First-principles data

crystal & space group & system & method & remark & result \\
\hline
orthorhombic Ca6In5Bi & Cmmm & - & r²SCAN & - & hyperbolic window width 0.00 eV; mean ε2 over 800–2500 nm (interband only, no Drude term) 43 \\
trigonal HfTiSbP & P-3m1 & - & r²SCAN & - & interband part of Im ε(ω) at a photon energy of 3 eV 17; interband part of Im ε(ω) at a photon energy of 5 eV 8.7 \\
orthorhombic PbS & Pnma & CB electrons & r2SCAN + spin-orbit coupling & The undoped crystal's own electrons and holes change the coefficient by 10 μV/K or more up to 10¹⁸ per cm³ at 900 K, and the second set's often at heavier doping and lower temperature too. Those values hang on the gap, and on giving electrons and holes the same relaxation time. r2SCAN usually makes a gap too narrow. HSE06 gives these bands a gap of 1.31 eV & maximum PF/τ at 300 K with a Seebeck coefficient of at least 100 μV/K in magnitude 8.9 ×10¹⁰ W/(m K² s); maximum PF/τ at 600 K with a Seebeck coefficient of at least 100 μV/K in magnitude 54 ×10¹⁰ W/(m K² s) \\
Mn4Cu3Ga & P4/mmm & - & r²SCAN & - & G 55 GPa; elastic modulus (E) 141 GPa \\
rhombohedral Ba2Pd6GaAs & R-3m & - & r²SCAN & - & density of states at the Fermi level 0.14 per eV per atom \\
CrCo2Ge Heusler alloy & - & -4.5% biaxial strain in the (110) plane, other dimensions held & MS2 & - & D(E) averaged from about 0.2 eV below to about 0.2 eV above E_F 0.360 states/eV per atom; mean carrier speed at the Fermi energy 3.479 10⁵ m/s; near-E_F spin polarization 99.99 %; max. atomic spin moment m_s 1.975 μB; E_strain 93.97 meV per atom; mean in-plane stress σ_∥ (positive = tensile) -32.40 GPa \\
orthorhombic CaGa2Al & Pnma & - & r²SCAN & - & optical absorption per unit volume of a small spherical particle in water between 400 and 700 nm 9.8 μm²/μm³; optical absorption per unit volume of a small spherical particle in water between 700 and 1350 nm 4.8 μm²/μm³ \\
rhombohedral Nb4C3 & R3m & - & r²SCAN & - & formation energy per atom -0.59 eV/atom \\
γ-LiBO2 & - & temperature: 300, grain: 20 & Boltzmann equation in r2SCAN & - & κ_l,avg (300 K, phonon BTE, r2SCAN) 35.30 W m⁻¹ K⁻¹; minimum over directions of the lattice thermal conductivity κ_l at 300 K from r2SCAN Boltzmann transport 34.00 W m⁻¹ K⁻¹; r2SCAN Boltzmann-equation mean phonon linewidth relative to frequency at 300 K 0.79 %; fraction of the phonon thermal conductivity carried by interband tunneling at 300 K (r2SCAN BTE) 1.34 %; r²SCAN κ_l,avg at T = 300 K and grain size d = 20 nm 11.1 W m⁻¹ K⁻¹ \\
tetragonal Ba3ZnON2 & P4/mmm & CB electrons & HSE06 + spin-orbit coupling & - & maximum power factor divided by relaxation time at 300 K 7.7 ×10¹⁰ W/(m K² s); maximum power factor divided by relaxation time at 600 K 21 ×10¹⁰ W/(m K² s); maximum power factor divided by relaxation time at 900 K 41 ×10¹⁰ W/(m K² s) \\
monoclinic LiCaGaN2 & P21/c & - & r2SCAN + spin-orbit coupling & - & SOC-corrected r2SCAN band gap 2.80 eV \\
Ca3STe2 & P-3m1 & neutral Ca interstitial, 24-atom cell & PBEsol & doubtful & net spin magnetic moment per cell 0.191 μB; max. atomic spin moment m_s 0.027 μB \\
monoclinic CoGaTeO6 & C2/c & - & r2SCAN+U & - & absolute local spin moment on Co including SOC 3.07 μB \\
rhombohedral MgAg6 & R-3m & - & r²SCAN & - & average QTAIM charge of Mg 1.57 e; average QTAIM charge of Ag -0.26 e \\
orthorhombic HfGaSi & Cmcm & - & r²SCAN & - & mean atomic volume 16.9 Å3/atom \\
tetragonal Ni3Zn2Al & P4/mmm & - & r²SCAN & - & intensity reflection coefficient at 450 nm 40 %; intensity reflection coefficient at 550 nm 53 %; intensity reflection coefficient at 633 nm 61 %; intensity reflection coefficient at 650 nm 61 % \\
Zr24OsW7N48 & Cm & neutral N vacancy & r²SCAN & - & total magnetic moment change ΔM upon vacancy formation -1 μB \\
triclinic CdGaAlSSe3 & P1 & - & PET-MAD-S 1.6+D3(BJ) (machine-learned potential) & - & formation energy per atom -0.91 eV/atom \\
cubic TiReFe4 & F-43m & - & WC & - & D(E) averaged from about 0.2 eV below to about 0.2 eV above E_F 1.662 states/eV per atom; near-E_F spin polarization -5.88 %; max. atomic spin moment m_s 1.636 μB \\
cubic Hf2CuPd & Fm-3m & - & HSE06 & - & mean atomic volume 17.8 Å3/atom \\
monoclinic Tl(NH3)2F & C2/c & - & r2SCAN+rVV10 & - & formation energy per atom -0.64 eV/atom \\
monoclinic C4H4N8O2 & P21/c & - & r2SCAN + spin-orbit coupling & - & hole-band spin splitting 0.00 meV; coefficient α of the SOC-induced valence-band spin splitting 0.00 eV Å; CB spin splitting 0.00 meV; conduction band spin splitting parameter α_c 0.00 eV Å \\
orthorhombic Ba2ScGaS5 & Cmc21 & - & r2SCAN + spin-orbit coupling & - & hole-band spin splitting 0.00 meV; CB spin splitting 0.00 meV \\
tetragonal VMn2CoIr2Ga2 & P-4m2 & - & r²SCAN & - & vanadium electric field gradient (EFG) asymmetry parameter 0.00; manganese electric field gradient (V_zz) -0.44 ×10²¹ V/m²; manganese electric field gradient (EFG) asymmetry parameter 0.94 \\
hexagonal CaAlSbO & P63mc & - & mBJ & - & CBM effective mass 0.31 m_e \\
orthorhombic Sr2VO4Cl & Pbcm & - & r²SCAN & - & G 33.4 GPa; elastic modulus (E) 83.3 GPa; Poisson's ratio 0.25; ρ 3.83 g/cm^3; incompressibility K 54.7 GPa; elastic anisotropy (universal index) 0.40 \\
CdSnAsP & R3m & electrons & r2SCAN + spin-orbit coupling & The undoped crystal's own electrons and holes change the coefficient by 10 μV/K or more up to 10¹⁹ per cm³ at 300 K, up to 10²⁰ at 600 K and up to 10²⁰ at 900 K, and the second set's often at heavier doping and lower temperature too. Those values hang on the overlap, and on giving electrons and holes the same relaxation time. r2SCAN can close a real gap. HSE06 gives these bands a gap of 0.05 eV & absolute Seebeck coefficient S(T = 900 K) at doping level N = 1e+18 cm⁻³ -53 uV/K; absolute Seebeck coefficient S(T = 900 K) at doping level N = 1e+19 cm⁻³ -59 uV/K; absolute Seebeck coefficient S(T = 900 K) at doping level N = 1e+20 cm⁻³ -105 uV/K; absolute Seebeck coefficient S(T = 900 K) at doping level N = 1e+21 cm⁻³ -76 uV/K \\
rhombohedral V2SnC & R-3m & - & r²SCAN & - & real part of the dielectric constant at a wavelength of 633 nm 0.73; ε″(633 nm) 18 \\
orthorhombic Cd3Zn2TeSe4 & Imm2 & at 300 K & r2SCAN+rVV10 & - & 50% quantile of the κ_L-weighted phonon frequency distribution for a 100 nm grain size 37 cm^-1; 90% quantile of the κ_L-weighted phonon frequency distribution for a 100 nm grain size 103 cm^-1 \\
monoclinic Hf3TiRh4As4 & Pm & - & r2SCAN+SOC & doubtful: it includes the strain energy of another functional's geometry & formation energy per atom -1.03 eV/atom \\
orthorhombic MnCr2SbO8 & Cmmm & - & r2SCAN+U & - & orbital-resolved DOS at E_F for Mn 3d (eV⁻¹ per Mn atom) 0.053; orbital-resolved DOS at E_F for Cr 3d (eV⁻¹ per Cr atom) 0.45; orbital-resolved DOS at E_F for Sb 5s (eV⁻¹ per Sb atom) 0.002; orbital-resolved DOS at E_F for Sb 5p (eV⁻¹ per Sb atom) 0.006; orbital-resolved DOS at E_F for O 2p (eV⁻¹ per O atom) 0.12 \\
MgNbB4 & Immm & - & r²SCAN & - & Nb NQCC (absolute value) 25.9 MHz; highest NQR transition frequency for Nb 4.29 MHz; boron electric field gradient (V_zz) 0.85 ×10²¹ V/m²; boron electric field gradient (EFG) asymmetry parameter 0.34; B NQCC (absolute value) 0.832 MHz; highest NQR transition frequency for B 0.424 MHz \\